Calculated properties

R8 Ge (R-3) by MACE-MPA-0 (machine-learned potential) -> cell volume V (hexagonal axes) 518.4 Å³, number of atoms in the cell 24
HgMg2Li (Fm-3m) by DFT-r2SCAN -> cell volume V (16 atoms) 302.7 Å³